AlNO2Zn2 (Cmc21) by r2SCAN shifted to the HSE06 gap => photon energy hν at the 1 per micron onset of direct absorption 3.36 eV, computed absorption onset relative to the band gap 0.05 eV, photon energy hν at the 10 per micron onset of direct absorption 4.19 eV, α_direct at λ = 589 nm 0.00 per μm, photovoltaic efficiency limit of a 0.5 μm film from direct optical transitions 1.9 %
C11H16N2O2SiW (P-1) by r2SCAN+rVV10 shifted to the HSE06 gap => photon energy hν at the 1 per micron onset of direct absorption 3.10 eV, computed absorption onset relative to the band gap 0.03 eV, photon energy hν at the 10 per micron onset of direct absorption 3.23 eV, α_direct at λ = 589 nm 0.00 per μm, photovoltaic efficiency limit of a 0.5 μm film from direct optical transitions 3.4 %
CrSb(PO4)2 (P21/m) by r2SCAN+U shifted to the HSE06 gap => photon energy hν at the 1 per micron onset of direct absorption 4.18 eV, computed absorption onset relative to the band gap 0.09 eV, photon energy hν at the 10 per micron onset of direct absorption 4.85 eV, α_direct at λ = 589 nm 0.00 per μm, photovoltaic efficiency limit of a 0.5 μm film from direct optical transitions 0.0 %
K2O2Zn (Ibam) by r2SCAN shifted to the HSE06 gap => photon energy hν at the 1 per micron onset of direct absorption 3.79 eV, computed absorption onset relative to the band gap 0.08 eV, photon energy hν at the 10 per micron onset of direct absorption 4.62 eV, α_direct at λ = 589 nm 0.00 per μm, photovoltaic efficiency limit of a 0.5 μm film from direct optical transitions 0.3 %